DFT results

DFT-r2SCAN predicts that Ge1 Ni2 Te1 (Pmmn) has a unit-cell volume (8 atoms) of 127.2 Å³.
r²SCAN+rVV10 gives RbNa2BiI6 (R3) a unit cell volume (hexagonal axes) of 1259 Å³ and a number of formula units Z of 3.
r²SCAN+U+rVV10 gives Gd2 Ni1 O4 (I4/mmm) a unit-cell volume of 170.2 Å³ and a number of formula units Z of 2.
DFT (LDA) gives Ga2 In2 P1 Sb3 (R3m) a cell volume (hexagonal axes) of 682.0 Å³, a number of atoms in the cell of 24 and a volume per atom of 28.42 Å³.
DFT-HSE06 gives Fr2 I6 In1 Sc1 (Fm-3m) a unit cell volume of 1938 Å³ and a number of formula units Z of 4.
rev-vdW-DF2 predicts that Cl1 Ho1 Se1 (Pmmn) has a conventional cell volume (Z = 2) of 168.7 Å³.
mBEEF gives Cr1 Hg3 (I4/mmm) (remark: not the ground state) a volume of the conventional unit cell (Z = 2) of 168.8 Å³.
DFT-r2SCAN predicts that Sn4C3O (Cmmm) has a unit-cell volume (16 atoms) of 223.4 Å³.
BLYP gives celestine (strontium sulphate) a unit cell volume (24 atoms) of 333.6 Å³.
DFT-r2SCAN gives CoNiCuGa2 (P3m1) a volume of the conventional unit cell (Z = 1) of 65.27 Å³ and a volume per atom of 13.05 Å³.
DFT-PBEsol gives Ba1 Ca1 O6 Zr2 (Fm-3m) a cell volume of 568.1 Å³, a number of atoms in the cell of 40 and a volume per atom of 14.20 Å³.
DFT-r2SCAN predicts that ScPt2B (P6222) has a unit-cell volume of 180.7 Å³ and a number of formula units Z of 3.
DFT (LDA) predicts that Li3 Pt1 (Fm-3m) has a unit-cell volume (Z = 4) of 206.2 Å³ and a volume per atom of 12.89 Å³.
TM predicts that B2 RhIn has a unit cell volume (2 atoms) of 32.71 Å³.
PBE+D3(BJ) predicts that Sc1 Se2 Te2 V1 (P-6m2) has a unit-cell volume of 141.4 Å³ and a number of formula units Z of 1.
PET-OMAD-S (machine-learned potential) predicts that ordered GaSb0.75P0.25 (P-43m) has a unit cell volume (8 atoms) of 209.3 Å³.
DFT-r2SCAN gives As2 Ni1 O4 (P4_2/mbc) a unit cell volume of 382.2 Å³ and a number of formula units Z of 4.
DFT-PBE gives C6 Ge1 Si3 (Cm) a unit-cell volume of 197.9 Å³ and a number of formula units Z of 2.
DFT-r2SCAN predicts that Na4Pt3TiO8 (C2/m) has a cell volume V of 388.2 Å³ and a number of atoms in the cell of 32.
r²SCAN+D3(BJ) gives Sn1 Te4 Zr1 (P3m1) a unit cell volume (Z = 1) of 193.5 Å³.
PET-OMat-S (machine-learned potential) predicts that F6 Hf1 V1 (I4/mmm) has a volume of the conventional unit cell (Z = 2) of 279.3 Å³.
DFT-PBE gives Ga1 Rh2 (I4/mmm) a volume of the conventional unit cell (6 atoms) of 84.60 Å³ and a volume per atom of 14.10 Å³.
DFT-HSE06 predicts that Al1 Ba1 Ge1 N3 (Pmn2_1) has a cell volume (Z = 4) of 326.2 Å³ and a volume per atom of 13.59 Å³.
DFT-HSE06 gives Co4 Fe8 Ge3 Pb1 (P-43m) a unit cell volume (Z = 1) of 206.8 Å³.
AM05 predicts that AlIn2GaTe2Se2 (C2) has a unit cell volume of 452.7 Å³ and a number of formula units Z of 2.
DFT-PBEsol predicts that Ca4Zn3Sn (R-3m) has a unit cell volume (hexagonal axes) of 589.2 Å³, a number of atoms in the cell of 24 and a volume per atom of 24.55 Å³.
rev-vdW-DF2 gives In1 Nb1 S3 (P2_1/m) a unit cell volume of 198.6 Å³ and a number of atoms in the cell of 10.
MACE-MPA-0 (machine-learned potential) predicts that Ba2 Mg5 Si3 (P4mm) has a unit-cell volume of 255.4 Å³ and a number of formula units Z of 1.
DFT-r2SCAN predicts that Cs4 O5 Rh1 (I4) has a volume of the unit cell of 459.4 Å³, a number of formula units Z of 2 and a volume per atom of 22.97 Å³.
SevenNet-l3i5 (machine-learned potential) gives Cd1 Cu1 Hf1 (P4/nmm) a cell volume of 113.9 Å³, a number of formula units Z of 2 and a volume per atom of 18.98 Å³.
DFT-r2SCAN predicts that SrAgI2Br (C2) has a unit cell volume of 731.4 Å³, a number of formula units Z of 4 and a volume per atom of 36.57 Å³.
PET-OMat-S+D3(BJ) (machine-learned potential) gives scandium sesquiselenide (R-3m) a unit-cell volume (hexagonal axes) of 351.8 Å³ and a number of atoms in the cell of 15.